a-Si₀.₇₂P₀.₂₈O₂.₁₄ was studied in r2SCAN (remark: a learned potential made the glass), where its static dielectric constant equals 4.172.